Computed values

| formula | symmetry | functional | result |
|---|---|---|---|
| rock-salt BaSe | Fm3̄m | rev-vdW-DF2 | conventional cell volume 291.3 Å³; number of formula units Z 4 |
| Y₂SiSe | I4₁/amd | r2SCAN+rVV10 | conventional cell volume (16 atoms) 391.2 Å³ |
| Sn₆STe₅ | P3̄m1 | r2SCAN meta-GGA | unit cell volume (Z = 1) 370.9 Å³ |
| FeMo2Mn | F-43m | DFT (PBEsol) | unit cell volume 209.8 Å³; number of formula units Z 4 |
| Ca₂TiNbO₆ | P4/mmm | DFT (PBE) | unit-cell volume 124.1 Å³; number of atoms in the cell 10 |
| Mg2CoH5 | I4mm | r2SCAN meta-GGA | cell volume V (16 atoms) 127.4 Å³ |
| Ca₆AlSbO₂ | Fm3̄m | r2SCAN meta-GGA | conventional cell volume 886.4 Å³; number of atoms in the cell 40 |
| YIn₂N₃ | P3̄m1 | DFT-LDA | unit cell volume 76.73 Å³; number of formula units Z 1; volume per atom 12.79 Å³ |
| InGa₂AlP₄ | Pm | DFT (PBEsol) | unit cell volume 171.4 Å³; number of atoms in the cell 8 |
| Ti₂TaAlC₂ | P6₃/mmc | PET-OMat-S (machine-learned potential) | unit cell volume (Z = 2) 157.3 Å³; volume per atom 13.11 Å³ |
| Rb4O8ICl3 | Imm2 | r2SCAN meta-GGA | cell volume V 656.3 Å³; number of formula units Z 2; volume per atom 20.51 Å³ |
| EuAg₅ | F4̄3m | MACE-MPA-0 (machine-learned potential) | unit cell volume (24 atoms) 512.1 Å³ |
| K₄OI₂ | I4/mmm | DFT (PBE) | cell volume (14 atoms) 501.9 Å³ |
| Sm₅YN₄ | P2/c | r2SCAN meta-GGA | volume of the conventional unit cell 399.2 Å³; number of atoms in the cell 20 |
| Tl₅AsS₄ | Cm | r2SCAN+rVV10 | volume of the unit cell 580.6 Å³; number of atoms in the cell 20 |
| AgCu₂Se₂ | P4̄2₁m | r2SCAN meta-GGA | unit cell volume 189.4 Å³; number of atoms in the cell 10 |